| formula | symmetry | method | result |
|---|---|---|---|
| Hf2ZrTiO8 | C222 | r²SCAN | conventional cell volume 320.8 Å³; number of atoms in the cell 24 |
| Co8Cr | I4/mmm | PET-OMat-S (machine-learned potential) | conventional cell volume 195.9 Å³; number of atoms in the cell 18 |
| AlTiIr2 | I4/mmm | r²SCAN | conventional cell volume (Z = 2) 114.5 Å³ |
| Mn12Sc2Si7 | P-6 | r²SCAN | conventional cell volume (Z = 1) 296.1 Å³ |